With r²SCAN, we obtain for KMgSbTe (space group P4/nmm) a net magnetic moment of 0.00 μB per formula unit. With r²SCAN, we obtain for HfTiOs2P2 (space group P-62m, #189) a net moment per formula unit of 0.00 μB. With r2SCAN0, we obtain for Sr2O(SO4) (space group C2/m) a total magnetic moment per formula unit of 0.00 μB. Calculations on Fe5Pt4Ni (space group P4/mmm, #123) with WC (remark: another spin order may be lower) yield a total spin moment of 16.31 μB/formula unit. Calculations on Bi3AsS3 (space group P21/m) with r²SCAN yield a total spin moment of 0.00 μB per formula unit. With r2SCAN+rVV10, we obtain for CsLuTe2 (space group P-3m1, #164) a total magnetic moment of 0.00 μB/formula unit. Calculations on ScPtAl (space group Pnma) with GGA-PBE yield a magnetic moment of 0.00 μB/formula unit. Calculations on C40 NbSi2 (space group P6222) with LAK yield a net magnetic moment of 0.00 μB per formula unit. Calculations on Cu3O2 (space group Cmmm) with r2SCAN+U yield a total magnetic moment of 0.00 μB per formula unit. With AM05, we obtain for FeZnSn2O6 (space group R3, #146) (remark: another spin order may be lower) a magnetic moment per formula unit of 4.10 μB. With PBE0, we obtain for Ba3Mg2(CO3)4(C2O4) (space group C2, #5) a total magnetic moment per formula unit of 0.00 μB. With r²SCAN, we obtain for Sc2WAl3 (space group P4/mmm, #123) (remark: the magnetic order is undecided) a magnetic moment per formula unit of 0.29 μB. With r²SCAN, we obtain for Zr3TaC4 (space group Pm-3m) a total magnetic moment of 0.00 μB/formula unit. Calculations on NbVF6 (space group I4/mmm) with rMS-RPBEl yield a magnetic moment of 0.00 μB/formula unit. Calculations on Ta3W4C3 (space group I4/mmm) with r²SCAN yield a magnetic moment per formula unit of 0.00 μB. With r²SCAN, we obtain for SrMgAsF (space group P4/nmm, #129) a total magnetic moment per formula unit of 0.00 μB. With r2SCAN+rVV10, we obtain for double perovskite Sr2CdTeO6 a total magnetic moment of 0.00 μB per formula unit. With r2SCAN+rVV10, we obtain for Zn3O2S (space group P42/mnm, #136) a net magnetic moment of 0.00 μB per formula unit. Calculations on Y3Ni2CuSi5Se (space group Pmmn, #59) with r²SCAN yield a total magnetic moment per formula unit of 0.00 Bohr magnetons. Calculations on Ti3Rh6FeCo2 (space group C2/m, #12) with r²SCAN (remark: not the ground state; doubtful: it relaxed to a cell whose proportions differ from the given one's by over 8%) yield a total spin moment of 8.79 μB/formula unit. With r2SCAN+D4, we obtain for Hf8Te7 (space group I4mm, #107) (remark: the magnetic order is undecided) a total spin moment of 0.80 μB per formula unit. Calculations on SrSe7O15 (space group Pc, #7) with r2SCAN+rVV10 yield a net magnetic moment of 0.00 μB/formula unit. Calculations on Bi3CuO6 (space group P2/m, #10) with r2SCAN+U yield a net magnetic moment of 0.00 μB/formula unit. With r²SCAN, we obtain for Ag3GaSiO5 (space group C2/c) a total spin moment of 0.00 μB per formula unit.